HSE06 gives Ta<sub>2</sub>AgO<sub>6</sub> (C2/m) a size of the largest magnetic moment inside any silver atomic sphere of 0.53 μ_B.
r²SCAN predicts that Ag<sub>4</sub>Y<sub>3</sub>Ge<sub>4</sub> (Immm) has a ΔH<sub>f</sub> of -0.57 eV per atom.
GW (G₀W₀@HSE06) predicts that Y<sub>4</sub>C<sub>3</sub> (I-43d) (at 4.5 GPa) has a calculated E<sub>gap</sub> of 0.88 eV.
r2SCAN shifted to the HSE06 gap predicts that ZnAg<sub>2</sub>Ba<sub>2</sub>O<sub>2</sub>Se<sub>2</sub> (Cmce) has a calculated onset energy in excess of the band gap E<sub>g</sub> of 0.05 eV, a photon energy at which the direct absorption coefficient reaches 10 μm⁻¹ of 3.36 eV, a direct absorption coefficient at 589 nm of 1.3 per μm and a photovoltaic efficiency limit of a 0.5 μm film from direct optical transitions of 19.8 %.